Calculated properties

r2SCAN gives CaLaRh4Sn2 [P-6m2] a reflectance (450 nm) of 51 %, a reflectance (550 nm) of 54 %, a reflectance (633 nm) of 57 % and a reflectance (650 nm) of 58 %.
r2SCAN gives BaAuInSn2 [I4mm] a reflectance (450 nm) of 53 %, a reflectance (550 nm) of 55 %, a reflectance (633 nm) of 56 % and a reflectance (650 nm) of 56 %.
r2SCAN gives Ba2Au4In3Sn [P-4m2] a reflectance (450 nm) of 58 %, a reflectance (550 nm) of 64 %, a reflectance (633 nm) of 68 % and a reflectance (650 nm) of 69 %.
r2SCAN gives Sr3CaMg3 [Cmmm] a reflectance (450 nm) of 52 %, a reflectance (550 nm) of 55 %, a reflectance (633 nm) of 64 % and a reflectance (650 nm) of 65 %.